DFT results

[DFT (r2SCAN)] MnP₂ (space group Pnnm, no. 58): density of states at the Fermi energy = 0.31 per eV per atom
[DFT (r2SCAN)] RbLaSi(CN₂)₄ (space group I-4, no. 82): electron effective mass m* = 7.30 m0
[r²SCAN with HSE06 band edges] interface between WIr and Ge(110) (remark: this method failed its lab check): electron Schottky barrier = 0.53 eV, hole Schottky barrier = 0.12 eV
[DFT (r2SCAN)] Cr4Mn (space group I4/m): D_calc = 6.50 g/cm3
[hybrid DFT (HSE06)] Ca₂ScSbO₆ (space group Fm-3m, no. 225): calculated lowest direct band-gap energy E_dir = 5.593 eV
[DFT (r2SCAN)] PuOs₂ (space group Fd-3m, no. 227): EFG V_zz (Pu) = 0.00 ×10²¹ V/m²
[DFT (r2SCAN)] Co₅Ni₄Ir (space group P1, no. 1): K_0 = 231 GPa
[DFT (r2SCAN)] Cr3IrB3 (space group Cmcm): Drude plasma energy ħΩ_p = 1.79 eV, RMS Fermi velocity = 1.81 ×10⁵ m/s, ρ_0λ product = 29.8 ×10⁻¹⁶ Ω m², minimum plasma frequency = 0.60 eV, largest principal plasma frequency = 2.57 eV, product of bulk resistivity and mean free path (ρ_0λ) along the optimal axis = 15.0 ×10⁻¹⁶ Ω m²